Formula, Symmetry, Theory, Result
Al4Sb3As, #215, r²SCAN, unit cell volume 222.1 Å³; number of atoms in the cell 8; volume per atom 27.77 Å³
indium monotelluride (InTe), #140, PBE, unit cell volume 538.3 Å³; number of atoms in the cell 16
tantalum molybdenum carbide TaMoC2, #3, r²SCAN, unit cell volume (Z = 1) 43.63 Å³
Ca2SnSe3, P-3m1, LDA, unit cell volume (6 atoms) 150.7 Å³
Na4SiGeO6, #8, SevenNet-l3i5 (machine-learned potential), unit cell volume (24 atoms) 332.5 Å³
Cu3GaO3, P-1, r²SCAN, unit cell volume 796.6 Å³; number of atoms in the cell 70; volume per atom 11.38 Å³
B23C18N23, Cm, r²SCAN, unit cell volume (128 atoms) 1197 Å³
Hg2SeTe, R3m, Stillinger-Weber (force field), "unit cell volume (hexagonal axes, 12 atoms) 370.1 Å³"